{"formula": "KZnP", "sg": "P6_3/mmc", "xc": "DFT (r2SCAN)", "unit cell volume (Z = 2) [Å³]": 145.0}
{"formula": "ZrIr3B", "sg": "Pm-3m", "xc": "PET-OMat-S (machine-learned potential)", "unit cell volume [Å³]": 72.70, "number of atoms in the cell": 5}
{"formula": "Mg4SeSTe2", "sg": "P1", "xc": "DFT (PBEsol)", "unit-cell volume [Å³]": 455.7, "number of formula units Z": 2, "volume per atom [Å³]": 28.48}
{"formula": "LaHf2Ir2", "sg": "I4/mmm", "xc": "DFT (PBEsol)", "cell volume [Å³]": 218.8, "number of atoms in the cell": 10, "volume per atom [Å³]": 21.88}